First-principles data

formula	symmetry	method	result
Fe2AlGe	P4/mmm	r2SCAN	maximum ρλ over the transport axes 10.6 ×10⁻¹⁶ Ω m²
RhZn	C2/m, #12	r2SCAN	maximum ρλ over the transport axes 18.8 ×10⁻¹⁶ Ω m²
CoRu3	P-6m2, #187	r2SCAN	maximum ρλ over the transport axes 5.87 ×10⁻¹⁶ Ω m²; spin polarisation of the current -2 %
SrAg2Sn2	I4/mmm	r2SCAN	maximum ρλ over the transport axes 19.3 ×10⁻¹⁶ Ω m²
TiTaGeC	P6_3mc, #186	r2SCAN	maximum ρλ over the transport axes 18.2 ×10⁻¹⁶ Ω m²
Mg4Pd7Pt	P-1, #2	r2SCAN	maximum ρλ over the transport axes 15.7 ×10⁻¹⁶ Ω m²